Simulation summary

According to r2SCAN, alpha-cristobalite beryllium fluoride (BeF2) (P4_12_12) has a Cv (T = 50 K) of 9.0 J/(mol K), a Cv (T = 100 K) of 20.7 J/(mol K), a Cv (T = 200 K) of 37.8 J/(mol K), a Cv (T = 298 K) of 49.5 J/(mol K), a Cv (T = 600 K) of 65.7 J/(mol K) and a Cv (T = 1000 K) of 71.1 J/(mol K). Measurements on BeF2 (phase not stated) find a heat capacity of 51.8 J/(mol K) (298 K).